Computed values

CrVO4-type GaPO4 by PBEsol -> lowest zone-center optical phonon frequency (negative if imaginary) 112.5 cm-1, isotropically averaged linear thermal expansion coefficient (TEC) at 300 K 9.047 ppm/°C, Grüneisen parameter at 300 K 1.115, CP(T = 300 K) 98.76 J/(mol K), 298.15 K entropy 87.66 J/(mol K) [measured: GaPO4 (P3121): standard entropy = 105 J/(mol K) (298 K); GaPO4 (alpha-quartz type, P3121): heat capacity = 92.4 J/(mol K) (single crystal, 298 K); GaPO4 (high cristobalite, cubic, F-43m): linear thermal expansion coefficient = 7.17 10⁻⁶/K (above transition at 605 C, high-temperature XRD)]
BaCaCuGe3 (space group Fmmm, orthorhombic) by r2SCAN -> formation energy relative to the convex hull 43 meV per atom, cohesive energy per atom 3.83 eV per atom, D(EF) 0.19 per eV per atom, Sommerfeld constant without mass enhancement 2.70 mJ/(mol K²), density 5.23 g/cm3
CrNi2Pt9 (space group P4/mmm, tetragonal) by r2SCAN -> formation energy relative to the convex hull 11 meV per atom, cohesive energy per atom 5.50 eV per atom, D(EF) 1.27 per eV per atom, Sommerfeld constant without mass enhancement 36.0 mJ/(mol K²), density 18.43 g/cm3, energy of formation including the spin-orbit interaction -0.160 eV per atom
SiC (space group Pm-3n, cubic) by r2SCAN, harmonic -> upper-to-lower edge frequency ratio of the lowest phonon band gap (r2SCAN, 1 if no gap) 1.04, r2SCAN zero-point vibrational energy 107.8 meV per atom, lattice vibrational entropy (r2SCAN, T = 298 K) 18.6 J/(mol K) [measured: SiC (α, P63mc): standard entropy = 16.6 J/(mol K) (298 K)]
TiNbMnRh (space group P4mm) by r2SCAN -> formation energy relative to the convex hull 89 meV per atom, cohesive energy per atom 5.31 eV per atom, D(EF) 0.45 per eV per atom, Sommerfeld constant without mass enhancement 4.28 mJ/(mol K²), density 8.11 g/cm3
Y3Ir2Ge3 (space group Cmcm, orthorhombic) by r2SCAN -> formation energy relative to the convex hull 0.0 meV per atom, cohesive energy per atom 5.80 eV per atom, D(EF) 0.38 per eV per atom, Sommerfeld constant without mass enhancement 7.20 mJ/(mol K²), density 8.96 g/cm3, energy of formation including the spin-orbit interaction -1.013 eV per atom
SrMgSb2 (space group P4/nmm, tetragonal) by r2SCAN+rVV10 -> formation energy relative to the convex hull 27 meV per atom, cohesive energy per atom 3.20 eV per atom, D(EF) 0.18 per eV per atom, Sommerfeld constant without mass enhancement 1.68 mJ/(mol K²), density 4.98 g/cm3, energy of formation including the spin-orbit interaction -0.863 eV per atom
Cs2MnSe3 (space group Cmcm, orthorhombic) by r2SCAN+rVV10 -> formation energy relative to the convex hull 66 meV per atom, cohesive energy per atom 3.28 eV per atom, D(EF) 0.09 per eV per atom, Sommerfeld constant without mass enhancement 1.32 mJ/(mol K²), density 4.66 g/cm3